Calculated properties

Formula, Space group, Method, Density of states within about 0.4 eV of the Fermi level [states/eV per atom]
Cu2ZnGeS2Te2, Fmm2, HSEsol, 0.035